Computed values

formula  symmetry  method  result  observed
C13H6HgN4OS2  C2/c  r²SCAN+rVV10  ΔE_hull 303 meV/atom; cohesive energy E_c 5.23 eV atom⁻¹; mass density 2.47 g/cm³; heat of formation with spin-orbit effects included 0.070 eV atom⁻¹  -
LaP3O9  Cc  r2SCAN meta-GGA  ΔE_hull 28 meV/atom; cohesive energy E_c 5.75 eV atom⁻¹; mass density 2.97 g/cm³  LaP3O9 (amorphous): density 3.26 g/cm³ (melt-quenched glass)
CuFeO(PO4)  Pnma  r²SCAN+U  ΔE_hull 0.0 meV/atom; mass density 4.41 g/cm³  -
Rb2TlGe2Cl7  C2/m  r²SCAN+rVV10  ΔE_hull 58 meV/atom; cohesive energy E_c 3.23 eV atom⁻¹; mass density 3.56 g/cm³; heat of formation with spin-orbit effects included -1.431 eV atom⁻¹  -
Rb₂PuF₇  C2/c, monoclinic  r²SCAN+U  ΔE_hull 5 meV/atom; mass density 5.61 g/cm³  -
Bi₂Te₂O₇  C2/m, monoclinic  r2SCAN meta-GGA  ΔE_hull 52 meV/atom; cohesive energy E_c 3.81 eV atom⁻¹; mass density 7.04 g/cm³; heat of formation with spin-orbit effects included -1.082 eV atom⁻¹  -
NaCuMg₂F₈  Cmmm, orthorhombic  r2SCAN meta-GGA  ΔE_hull 37 meV/atom; cohesive energy E_c 4.24 eV atom⁻¹; mass density 3.50 g/cm³  -
Ca₆BiSb₃  Cmc2₁, orthorhombic  r²SCAN+rVV10  ΔE_hull 94 meV/atom; cohesive energy E_c 3.51 eV atom⁻¹; mass density 3.78 g/cm³; heat of formation with spin-orbit effects included -1.080 eV atom⁻¹  -
La3NBr6  Pbca  r²SCAN+rVV10  ΔE_hull 0.0 meV/atom; cohesive energy E_c 4.91 eV atom⁻¹; mass density 5.32 g/cm³  -
BaNi(SO₄)₂  C2/m, monoclinic  r²SCAN+U  ΔE_hull 16 meV/atom; mass density 3.93 g/cm³  -
Ba₂HI₂F  P4̄m2, tetragonal  r²SCAN+rVV10  ΔE_hull 0.0 meV/atom; cohesive energy E_c 4.12 eV atom⁻¹; mass density 5.35 g/cm³; heat of formation with spin-orbit effects included -2.346 eV atom⁻¹  -
CuIn₂GeO₆  P1, triclinic  r2SCAN meta-GGA  ΔE_hull 78 meV/atom; cohesive energy E_c 4.51 eV atom⁻¹; mass density 6.90 g/cm³  -